Simulation summary

Tb2Cu(SO4)2(TeO3)2 [P-1, triclinic] by r2SCAN meta-GGA => average phonon frequency of the Tb atoms 132 1/cm, average phonon frequency of the Cu atoms 206 1/cm, average phonon frequency of the Te atoms 186 1/cm, average phonon frequency of the S atoms 685 1/cm, average phonon frequency of the O atoms 478 1/cm